DFT results

At the r²SCAN level, Au$_{6}$InY [Pmm2] shows an electrons per atom (filled shells, In 5p) of 2.5 and a band centre from the Fermi level (filled shells, In 5p) of -4.15 eV.

According to r²SCAN+rVV10 shifted to the HSE06 gap, CeNpP$_{4}$Sr$_{2}$ [P2/m] has a refractive index at long wavelengths of 3.64, an electronic permittivity of 13.2, a refractive index at 589 nm of 3.21, a birefringence at long wavelengths of 0.559, a birefringence at 589 nm of 0.141 and an onset of direct absorption at 1 per μm of 1.01 eV.

According to r²SCAN+rVV10, C11H10CuN4O5 [P-1] has an electrons per atom (filled shells, N 2p) of 3.7, a band centre from the valence band top (filled shells, N 2p) of -4.96 eV, an electrons per atom (filled shells, H 1s) of 0.6 and a band centre from the valence band top (filled shells, H 1s) of -6.55 eV.

According to r²SCAN+rVV10, a BaBi$_{2}$Zn(001) slab [I4/mmm] (outermost layer a half layer of Ba, subsurface Bi) has a work function of 2.36 eV.

At the r²SCAN level, Au$_{2}$Pd$_{2}$Sn$_{4}$Sr$_{3}$ [Immm] shows a states at the Fermi level of 0.49 per eV per atom.

According to r²SCAN+rVV10, B$_{2}$O$_{2}$S [R32] has a magnetic moment of 0.00 μB/atom.

At the HLE16 level, CS2 [P42/mnm] (remark: doubtful) shows an electron effective mass of 2.60 m_e.

According to HSE06, P$_{2}$Ru$_{2}$Ti [I4/mmm] (remark: doubtful: it includes the strain energy of another functional's geometry) has a formation energy of -0.84 eV/atom.